Task: estimate the r2SCAN+U and HSE06 result for SrHfVO5 [C2/c].
Answer: electronic permittivity 3.83, ionic permittivity 21.0, refractive index 1.96, birefringence 0.086, reflectance below the gap 0.105 and electronic polarisability 13.1 Å³ per formula unit

Q: What does r²SCAN give for AuGa on 6H-SiC(0001)?
A: The interface energy is 1.53 J/m².